Simulation summary

According to r²SCAN+rVV10, C8H20BNaO4 in P21212 has a number of 2p electrons per oxygen atom in filled states of 4.8 and an oxygen 2p band centre (filled states only, valence band top at zero) of -2.88 eV.
According to r²SCAN+rVV10, C20H12N4S2Se2 in P21/c has a number of 4p electrons per selenium atom in filled states of 3.2, a selenium 4p band centre (filled states only, valence band top at zero) of -4.23 eV, a number of 3p electrons per sulfur atom in filled states of 3.8 and a sulfur 3p band centre (filled states only, valence band top at zero) of -3.95 eV.
According to r²SCAN+rVV10, Cm(NO3)(SO4)·3H2O in P21/m has a number of 2p electrons per nitrogen atom in filled states of 1.8, a nitrogen 2p band centre (filled states only, valence band top at zero) of -8.41 eV, a number of 1s electrons per hydrogen atom in filled states of 0.4, a hydrogen 1s band centre (filled states only, valence band top at zero) of -7.15 eV, a Cm 6d orbital occupancy per atom of 1.1 and a centre of the filled Cm 6d band with respect to the valence band maximum of -4.21 eV.
According to r²SCAN+rVV10, Ag4SbTe2 in C2 has a number of 4d electrons per silver atom in filled states of 9.8, a DOS-weighted average of E − EF over occupied Ag 4d states of -4.64 eV, a number of 5s electrons per antimony atom in filled states of 1.8, a DOS-weighted average of E − EF over occupied Sb 5s states of -9.28 eV, a number of 5p electrons per antimony atom in filled states of 3.6 and a DOS-weighted average of E − EF over occupied Sb 5p states of -3.01 eV.
At the r²SCAN+rVV10 level, Rb5Br4Cl in I4/mmm shows a number of 4p electrons per rubidium atom in filled states of 6.0, a rubidium 4p band centre (filled states only, valence band top at zero) of -8.68 eV, a number of 4p electrons per bromine atom in filled states of 5.8, a bromine 4p band centre (filled states only, valence band top at zero) of -0.39 eV, a number of 3p electrons per chlorine atom in filled states of 5.8 and a chlorine 3p band centre (filled states only, valence band top at zero) of -0.70 eV.
At the r²SCAN level, IrMgY2O6 in R3 shows a number of 4d electrons per yttrium atom in filled states of 1.2, an yttrium 4d band centre (filled states only, valence band top at zero) of -4.40 eV, a number of 5d electrons per iridium atom in filled states of 6.7, an iridium 5d band centre (filled states only, valence band top at zero) of -3.52 eV, a number of 2p electrons per oxygen atom in filled states of 5.0 and an oxygen 2p band centre (filled states only, valence band top at zero) of -3.93 eV.
At the r²SCAN level, Pt2ScGe in P63/mmc shows a number of 3d electrons per scandium atom in filled states of 1.7, a DOS-weighted average of E − EF over occupied Sc 3d states of -2.54 eV, a number of 5d electrons per platinum atom in filled states of 9.0, a DOS-weighted average of E − EF over occupied Pt 5d states of -3.77 eV, a number of 4s electrons per germanium atom in filled states of 1.5 and a DOS-weighted average of E − EF over occupied Ge 4s states of -9.43 eV.
At the r²SCAN+rVV10 level, C14H9ClN2O2 in P21 shows a number of 2p electrons per carbon atom in filled states of 2.7, a carbon 2p band centre (filled states only, valence band top at zero) of -4.90 eV, a number of 1s electrons per hydrogen atom in filled states of 0.7, a hydrogen 1s band centre (filled states only, valence band top at zero) of -5.87 eV, a number of 2p electrons per oxygen atom in filled states of 4.4 and an oxygen 2p band centre (filled states only, valence band top at zero) of -5.37 eV.
At the r²SCAN level, Sn2InMg6 in Immm shows a number of 5p electrons per tin atom in filled states of 3.7 and a DOS-weighted average of E − EF over occupied Sn 5p states of -3.07 eV.
At the r²SCAN level, Ga4PtPd3La2 in P-4m2 shows a number of 5d electrons per lanthanum atom in filled states of 2.0, a DOS-weighted average of E − EF over occupied La 5d states of -2.53 eV, a number of 4f electrons per lanthanum atom in filled states of 0.2, a DOS-weighted average of E − EF over occupied La 4f states of -1.90 eV, a number of 4d electrons per palladium atom in filled states of 9.2 and a DOS-weighted average of E − EF over occupied Pd 4d states of -3.47 eV.
According to r²SCAN+rVV10, AlSeCl in C2/m has a number of 3p electrons per aluminum atom in filled states of 1.6, a number of 4p electrons per selenium atom in filled states of 4.5, a selenium 4p band centre (filled states only, valence band top at zero) of -1.85 eV, a number of 3p electrons per chlorine atom in filled states of 5.5 and a chlorine 3p band centre (filled states only, valence band top at zero) of -2.18 eV.
At the r²SCAN level, PuNpSr2N4 in P2/m shows a number of 6d electrons per neptunium atom in filled states of 1.7, a DOS-weighted average of E − EF over occupied Np 6d states of -3.14 eV, a number of 5f electrons per neptunium atom in filled states of 3.8, a DOS-weighted average of E − EF over occupied Np 5f states of -1.15 eV, a number of 6d electrons per plutonium atom in filled states of 1.7 and a DOS-weighted average of E − EF over occupied Pu 6d states of -3.05 eV.
At the r²SCAN+U level, Cr2Ba2KF11 in I4/mmm shows a number of 2p electrons per fluorine atom in filled states of 5.7 and a fluorine 2p band centre (filled states only, valence band top at zero) of -3.47 eV.
According to r²SCAN+rVV10, C14H13ClCuN2O6 in P-1 has a number of 2p electrons per carbon atom in filled states of 2.6, a carbon 2p band centre (filled states only, valence band top at zero) of -5.42 eV, a number of 2p electrons per oxygen atom in filled states of 4.7, an oxygen 2p band centre (filled states only, valence band top at zero) of -3.91 eV, a number of 3p electrons per chlorine atom in filled states of 5.6 and a chlorine 3p band centre (filled states only, valence band top at zero) of -1.45 eV.
At the r²SCAN level, AlYSi in Cmcm shows a number of 4d electrons per yttrium atom in filled states of 2.2, a DOS-weighted average of E − EF over occupied Y 4d states of -2.38 eV, a number of 3p electrons per aluminum atom in filled states of 2.1, a DOS-weighted average of E − EF over occupied Al 3p states of -3.99 eV, a number of 3p electrons per silicon atom in filled states of 3.0 and a DOS-weighted average of E − EF over occupied Si 3p states of -2.98 eV.
At the r²SCAN level, Nb2Ti2C3 in C2/m shows a number of 3d electrons per titanium atom in filled states of 2.8, a DOS-weighted average of E − EF over occupied Ti 3d states of -2.85 eV, a number of 4d electrons per niobium atom in filled states of 4.0, a DOS-weighted average of E − EF over occupied Nb 4d states of -3.21 eV, a number of 2p electrons per carbon atom in filled states of 3.3 and a DOS-weighted average of E − EF over occupied C 2p states of -3.82 eV.
At the r²SCAN level, Cu2Au2Ge in C2/m shows a number of 4p electrons per germanium atom in filled states of 3.2 and a DOS-weighted average of E − EF over occupied Ge 4p states of -4.45 eV.
At the r²SCAN level, Ga3NiMg4 in Pmm2 shows a number of 3d electrons per nickel atom in filled states of 9.1, a DOS-weighted average of E − EF over occupied Ni 3d states of -1.63 eV, a number of 4s electrons per gallium atom in filled states of 1.4, a DOS-weighted average of E − EF over occupied Ga 4s states of -6.48 eV, a number of 4p electrons per gallium atom in filled states of 3.0 and a DOS-weighted average of E − EF over occupied Ga 4p states of -3.08 eV.
At the r²SCAN level, SnCuNi14 in Amm2 shows a number of 5p electrons per tin atom in filled states of 3.2 and a DOS-weighted average of E − EF over occupied Sn 5p states of -4.97 eV.
According to r²SCAN+rVV10, C11H12O5N2 in P1 has a number of 2p electrons per nitrogen atom in filled states of 2.8 and a nitrogen 2p band centre (filled states only, valence band top at zero) of -6.32 eV.
At the r²SCAN level, AgGa3B4O12 in R32 shows a number of 4d electrons per silver atom in filled states of 9.4, a DOS-weighted average of E − EF over occupied Ag 4d states of -2.58 eV, a number of 4s electrons per gallium atom in filled states of 0.5, a DOS-weighted average of E − EF over occupied Ga 4s states of -6.86 eV, a number of 4p electrons per gallium atom in filled states of 0.8 and a DOS-weighted average of E − EF over occupied Ga 4p states of -4.67 eV.
At the r²SCAN+U+rVV10 level, VHg3S2F6 in C2/m shows a number of 2p electrons per fluorine atom in filled states of 5.6 and a fluorine 2p band centre (filled states only, valence band top at zero) of -4.12 eV.
At the r²SCAN+rVV10 level, AuSbSe3 in C2/m shows a number of 5d electrons per gold atom in filled states of 9.3, a gold 5d band centre (filled states only, valence band top at zero) of -4.48 eV, a number of 5s electrons per antimony atom in filled states of 1.8, an antimony 5s band centre (filled states only, valence band top at zero) of -8.98 eV, a number of 5p electrons per antimony atom in filled states of 2.5 and a number of 4p electrons per selenium atom in filled states of 4.4.
At the r²SCAN level, Cu2Ni2Sr3As4 in P-3m1 shows a number of 3d electrons per nickel atom in filled states of 8.9, a DOS-weighted average of E − EF over occupied Ni 3d states of -1.92 eV, a number of 3d electrons per copper atom in filled states of 9.8, a DOS-weighted average of E − EF over occupied Cu 3d states of -3.16 eV, a number of 4s electrons per arsenic atom in filled states of 1.7 and a DOS-weighted average of E − EF over occupied As 4s states of -11.21 eV.